Simulation summary

With r2SCAN+rVV10, we obtain for Tl2AsHSe4 [P1] a mean Bader charge on thallium atoms of 0.56 e, a mean Bader charge on arsenic atoms of 0.55 e, a mean Bader charge on hydrogen atoms of -0.01 e and a mean Bader charge on selenium atoms of -0.41 e.
Calculations on MnTaO$_{5}$ [Pnma] with r2SCAN+U yield a mean Bader charge on manganese atoms of 2.08 e, a mean Bader charge on tantalum atoms of 3.08 e and a mean Bader charge on oxygen atoms of -1.03 e.
Calculations on Ca$_{6}$PN$_{2}$I$_{3}$ [C2/m] with r2SCAN+rVV10 yield a mean Bader charge on calcium atoms of 1.44 e, a mean Bader charge on phosphorus atoms of -2.02 e, a mean Bader charge on nitrogen atoms of -2.05 e and a mean Bader charge on iodine atoms of -0.83 e.
Calculations on Ba2TaN3 [Cmce] with r²SCAN yield a mean Bader charge on barium atoms of 1.42 e, a mean Bader charge on tantalum atoms of 2.33 e and a mean Bader charge on nitrogen atoms of -1.72 e.
With r²SCAN, we obtain for Au$_{5}$In$_{6}$ [C2/m] a mean Bader charge on gold atoms of -0.83 e and a mean Bader charge on indium atoms of 0.70 e.
Calculations on Ca$_{5}$Si$_{2}$As [I4/mcm] with r²SCAN yield a mean Bader charge on calcium atoms of 1.31 e, a mean Bader charge on silicon atoms of -1.97 e and a mean Bader charge on arsenic atoms of -2.23 e.
Calculations on Ca$_{2}$RhSbO$_{6}$ [P2$_{1}$/c] with r²SCAN yield a mean Bader charge on calcium atoms of 1.60 e, a mean Bader charge on rhodium atoms of 1.40 e, a mean Bader charge on antimony atoms of 3.01 e and a mean Bader charge on oxygen atoms of -1.27 e.
Calculations on C$_{36}$H$_{30}$N$_{4}$ [P-1] with r2SCAN+rVV10 yield a mean Bader charge on carbon atoms of 0.11 e, a mean Bader charge on hydrogen atoms of 0.04 e and a mean Bader charge on nitrogen atoms of -1.22 e.
With r²SCAN, we obtain for Mn5Fe2 [C2/c] a mean Bader charge on manganese atoms of 0.11 e and a mean Bader charge on iron atoms of -0.29 e.
With r²SCAN, we obtain for LaCeO2Se [P3m1] a mean Bader charge on lanthanum atoms of 2.02 e, a mean Bader charge on cerium atoms of 2.01 e, a mean Bader charge on oxygen atoms of -1.37 e and a mean Bader charge on selenium atoms of -1.30 e.
Calculations on ZrTiNb [Pm] with r²SCAN yield a mean Bader charge on zirconium atoms of 0.12 e, a mean Bader charge on titanium atoms of 0.49 e and a mean Bader charge on niobium atoms of -0.61 e.
With r²SCAN, we obtain for NbCuIn$_{2}$ [P4/mmm] a mean Bader charge on niobium atoms of 0.68 e, a mean Bader charge on copper atoms of -0.40 e and a mean Bader charge on indium atoms of -0.14 e.
With r2SCAN+rVV10, we obtain for C$_{15}$H$_{12}$N$_{10}$O$_{2}$ [P-1] a mean Bader charge on carbon atoms of 0.70 e, a mean Bader charge on hydrogen atoms of 0.23 e, a mean Bader charge on oxygen atoms of -1.25 e and a mean Bader charge on nitrogen atoms of -1.08 e.
With r²SCAN, we obtain for Ca$_{5}$Ir$_{2}$Bi [I4/mcm] a mean Bader charge on calcium atoms of 1.29 e, a mean Bader charge on iridium atoms of -2.16 e and a mean Bader charge on bismuth atoms of -2.15 e.
Calculations on NdAu2Ge2 [I4/mmm] with r²SCAN yield a mean Bader charge on neodymium atoms of 1.63 e, a mean Bader charge on gold atoms of -0.70 e and a mean Bader charge on germanium atoms of -0.11 e.
Calculations on Pt$_{4}$GaSi [P4/mmm] with r²SCAN yield a mean Bader charge on platinum atoms of -0.64 e, a mean Bader charge on gallium atoms of 0.93 e and a mean Bader charge on silicon atoms of 1.63 e.
Calculations on C$_{13}$H$_{14}$CdCl$_{2}$N$_{2}$ [P2/c] with r2SCAN+rVV10 yield a mean Bader charge on nitrogen atoms of -1.20 e, a mean Bader charge on hydrogen atoms of 0.16 e, a mean Bader charge on cadmium atoms of 1.21 e, a mean Bader charge on carbon atoms of 0.03 e and a mean Bader charge on chlorine atoms of -0.70 e.
With r2SCAN+rVV10, we obtain for TlMnPaSe$_{4}$ [P2$_{1}$/m] a mean Bader charge on thallium atoms of 0.63 e, a mean Bader charge on manganese atoms of 1.04 e, a mean Bader charge on protactinium atoms of 2.14 e and a mean Bader charge on selenium atoms of -0.95 e.
Calculations on Nb$_{2}$Co$_{3}$Zn [P6$_{3}$/mmc] with r²SCAN yield a mean Bader charge on niobium atoms of 0.82 e, a mean Bader charge on cobalt atoms of -0.44 e and a mean Bader charge on zinc atoms of -0.34 e.
With r²SCAN, we obtain for YScGeO$_{5}$ [C2/c] a mean Bader charge on yttrium atoms of 2.29 e, a mean Bader charge on scandium atoms of 2.13 e, a mean Bader charge on germanium atoms of 2.43 e and a mean Bader charge on oxygen atoms of -1.37 e.
With r²SCAN, we obtain for Ba$_{5}$Ga$_{2}$Ge$_{7}$ [C2/m] a mean Bader charge on barium atoms of 1.22 e, a mean Bader charge on gallium atoms of -0.16 e and a mean Bader charge on germanium atoms of -0.83 e.
With r²SCAN, we obtain for LiScPd$_{2}$ [P4/mmm] a mean Bader charge on lithium atoms of 0.85 e, a mean Bader charge on scandium atoms of 1.59 e and a mean Bader charge on palladium atoms of -1.22 e.
Calculations on cubic perovskite RbPbF$_{3}$ [Pm-3m] with r²SCAN yield a mean Bader charge on rubidium atoms of 0.92 e, a mean Bader charge on lead atoms of 1.58 e and a mean Bader charge on fluorine atoms of -0.83 e.
With r²SCAN, we obtain for RuRh$_{6}$Zn [P4/mmm] a mean Bader charge on ruthenium atoms of 0.27 e, a mean Bader charge on rhodium atoms of -0.13 e and a mean Bader charge on zinc atoms of 0.50 e.
Calculations on C$_{15}$H$_{18}$FeLiN [P-1] with r2SCAN+rVV10 yield a mean Bader charge on lithium atoms of 0.87 e, a mean Bader charge on iron atoms of 0.80 e, a mean Bader charge on carbon atoms of -0.07 e, a mean Bader charge on nitrogen atoms of -1.11 e and a mean Bader charge on hydrogen atoms of 0.03 e.
With r²SCAN, we obtain for V$_{3}$W$_{2}$ [C2/m] a mean Bader charge on vanadium atoms of 0.60 e and a mean Bader charge on tungsten atoms of -0.90 e.
With r²SCAN, we obtain for MgPt$_{4}$ [Imma] a mean Bader charge on magnesium atoms of 1.67 e and a mean Bader charge on platinum atoms of -0.42 e.
Calculations on C10H20Cl2CuN4O10 [P-1] with r2SCAN+rVV10 yield a mean Bader charge on nitrogen atoms of -1.30 e, a mean Bader charge on hydrogen atoms of 0.42 e, a mean Bader charge on copper atoms of 1.20 e, a mean Bader charge on carbon atoms of 0.85 e, a mean Bader charge on oxygen atoms of -1.25 e and a mean Bader charge on chlorine atoms of -0.19 e.
With r²SCAN, we obtain for NbPt$_{7}$ [C2/m] a mean Bader charge on niobium atoms of 1.75 e and a mean Bader charge on platinum atoms of -0.25 e.
Calculations on C$_{16}$H$_{19}$OP [Pc] with r2SCAN+rVV10 yield a mean Bader charge on carbon atoms of -0.16 e, a mean Bader charge on hydrogen atoms of 0.04 e, a mean Bader charge on phosphorus atoms of 3.20 e and a mean Bader charge on oxygen atoms of -1.52 e.
Calculations on CaGe$_{3}$Se$_{4}$ [Pm] with r²SCAN yield a mean Bader charge on calcium atoms of 1.49 e, a mean Bader charge on germanium atoms of 0.70 e and a mean Bader charge on selenium atoms of -0.90 e.
Calculations on C$_{7}$H$_{3}$BrFNO$_{3}$ [P2$_{1}$] with r2SCAN+rVV10 yield a mean Bader charge on carbon atoms of 0.28 e, a mean Bader charge on hydrogen atoms of 0.15 e, a mean Bader charge on oxygen atoms of -0.71 e, a mean Bader charge on nitrogen atoms of 0.39 e, a mean Bader charge on bromine atoms of 0.01 e and a mean Bader charge on fluorine atoms of -0.69 e.